| crystal | symmetry | functional | r²SCAN-calculated harmonic lattice heat capacity Cv at 298 K [J/(mol K)] |
|---|---|---|---|
| ordered Mg₀.₇₅Hg₀.₂₅Te | P4̄3m | r2SCAN, harmonic, at constant volume | 47.4 |